r2SCAN+rVV10, for the best-conducting or the mean polarisation gives Tm3S4 in Cmmm a photon energy at which the interband ε2 reaches 1 for the best-conducting or the mean polarization of 3.33 eV and a lowest plasmon energy ħω_p (highest-conductivity or averaged polarization) of 1.72 eV.